DFT results

crystal & space group & system & functional & Sommerfeld constant [mJ/(mol K²)] \\
\hline
Fe2C & I4/mcm & - & PBEsol+DMFT & 35.16 \\
orthorhombic V$_4$Nb$_2$MoWTe$_{16}$ & Amm2, #38 & - & PBEsol+DMFT & 114.98 \\
WIr & - & thin film exposing the (110) face, thickness ≈ 8 Å, indexed as {100} in the underlying cubic cell, Ni substituted for the outermost Ir & PBEsol+DMFT & 3.406 \\
tetragonal HfRu$_4$Zn$_2$Ge & P4/mmm, #123 & - & PBEsol+DMFT & 23.096 \\